Crystal	Space group	Theory	Band-gap shift per unit pressure [meV/GPa]	Calculated band-gap deformation potential dE_g/d ln V [eV]	Calculated aV (lowest direct gap) [eV]	Bulk modulus (K) [GPa]
cesium magnesium indium arsenide CsMgInAs2	C2/m	r²SCAN+rVV10	76.2	-2.15	-2.09	28.2